Hf3Pt4Bi2Sb2 in I-42m | r2SCAN + SOC (remark: The undoped crystal's own electrons and holes change the coefficient by 10 μV/K or more up to 10¹⁸ per cm³ at 600 K and up to 10¹⁹ at 900 K, and the second set's often at heavier doping and lower temperature too. Those values, of which some even have their sign reversed, hang on the gap, and on giving electrons and holes the same relaxation time. HSE06 gives these bands a gap of 0.71 eV) | undoped conductivity over relaxation time (a, 300 K) 8.2e-05 ×10¹⁸ per Ω m s | undoped conductivity over relaxation time (a, 600 K) 0.044 ×10¹⁸ per Ω m s | undoped conductivity over relaxation time (a, 900 K) 0.44 ×10¹⁸ per Ω m s | undoped conductivity over relaxation time (c, 300 K) 1.1e-05 ×10¹⁸ per Ω m s | undoped conductivity over relaxation time (c, 600 K) 0.0068 ×10¹⁸ per Ω m s | undoped conductivity over relaxation time (c, 900 K) 0.085 ×10¹⁸ per Ω m s
BaAgBiSe3 in P2_1/m | r2SCAN + SOC (remark: The undoped crystal's own electrons and holes change the coefficient by 10 μV/K or more up to 10¹⁸ per cm³ at 600 K and up to 10¹⁹ at 900 K, and the second set's often at heavier doping and lower temperature too. Those values, of which some even have their sign reversed, hang on the gap, and on giving electrons and holes the same relaxation time. r2SCAN usually makes a gap too narrow. HSE06 gives these bands a gap of 1.00 eV) | undoped conductivity over relaxation time (best conducting, 600 K) 0.048 ×10¹⁸ per Ω m s | undoped conductivity over relaxation time (best conducting, 900 K) 0.56 ×10¹⁸ per Ω m s | undoped conductivity over relaxation time (second, 600 K) 0.013 ×10¹⁸ per Ω m s | undoped conductivity over relaxation time (second, 900 K) 0.14 ×10¹⁸ per Ω m s | undoped conductivity over relaxation time (third, 600 K) 0.00052 ×10¹⁸ per Ω m s | undoped conductivity over relaxation time (third, 900 K) 0.0066 ×10¹⁸ per Ω m s
sodium pentasulfide in Pnma | r2SCAN + SOC | undoped conductivity over relaxation time (a, 900 K) 3.8e-05 ×10¹⁸ per Ω m s | undoped conductivity over relaxation time (b, 900 K) 5.3e-05 ×10¹⁸ per Ω m s | undoped conductivity over relaxation time (c, 900 K) 4.9e-05 ×10¹⁸ per Ω m s
KCuHfS3 in Cmcm | r2SCAN + SOC (remark: The undoped crystal's own electrons and holes change the coefficient by 10 μV/K or more up to 10¹⁸ per cm³ at 900 K, and the second set's often at heavier doping and lower temperature too. Those values hang on the gap, and on giving electrons and holes the same relaxation time. r2SCAN usually makes a gap too narrow. HSE06 gives these bands a gap of 1.64 eV) | undoped conductivity over relaxation time (a, 600 K) 0.0022 ×10¹⁸ per Ω m s | undoped conductivity over relaxation time (a, 900 K) 0.089 ×10¹⁸ per Ω m s | undoped conductivity over relaxation time (b, 600 K) 1.9e-05 ×10¹⁸ per Ω m s | undoped conductivity over relaxation time (b, 900 K) 0.00050 ×10¹⁸ per Ω m s | undoped conductivity over relaxation time (c, 600 K) 0.00041 ×10¹⁸ per Ω m s | undoped conductivity over relaxation time (c, 900 K) 0.016 ×10¹⁸ per Ω m s
WMo2S6 in P3m1 | r2SCAN + SOC (remark: The undoped crystal's own electrons and holes change the coefficient by 10 μV/K or more up to 10¹⁸ per cm³ at 900 K, and the second set's often at heavier doping and lower temperature too. Those values hang on the gap, and on giving electrons and holes the same relaxation time. r2SCAN usually makes a gap too narrow. HSE06 gives these bands a gap of 1.45 eV) | undoped conductivity over relaxation time (a, 600 K) 0.00035 ×10¹⁸ per Ω m s | undoped conductivity over relaxation time (a, 900 K) 0.019 ×10¹⁸ per Ω m s
CdIn4As4Se in R3m | r2SCAN + SOC (remark: The undoped crystal's own electrons and holes change the coefficient by 10 μV/K or more up to 10¹⁸ per cm³ at 300 K, up to 10¹⁹ at 600 K and up to 10²⁰ at 900 K, and the second set's often at heavier doping and lower temperature too. Those values, of which some even have their sign reversed, hang on the gap, and on giving electrons and holes the same relaxation time. r2SCAN usually makes a gap too narrow. HSE06 gives these bands a gap of 0.35 eV) | undoped conductivity over relaxation time (a, 600 K) 0.76 ×10¹⁸ per Ω m s | undoped conductivity over relaxation time (a, 900 K) 1.6 ×10¹⁸ per Ω m s | undoped conductivity over relaxation time (c, 600 K) 0.55 ×10¹⁸ per Ω m s | undoped conductivity over relaxation time (c, 900 K) 1.2 ×10¹⁸ per Ω m s
open-framework silicon (Si24) | HSE06 + SOC | undoped conductivity over relaxation time (600 K) 0.00039 ×10¹⁸ per Ω m s | undoped conductivity over relaxation time (900 K) 0.019 ×10¹⁸ per Ω m s
La2Ti2O5Se2 in C2/m | HSE06 + SOC | undoped conductivity over relaxation time (best conducting, 900 K) 0.00098 ×10¹⁸ per Ω m s | undoped conductivity over relaxation time (second, 900 K) 0.00090 ×10¹⁸ per Ω m s
Ta4Ir5Sb5 in I-4 | HSE06 + SOC | undoped conductivity over relaxation time (a, 900 K) 0.00069 ×10¹⁸ per Ω m s | undoped conductivity over relaxation time (c, 900 K) 0.0015 ×10¹⁸ per Ω m s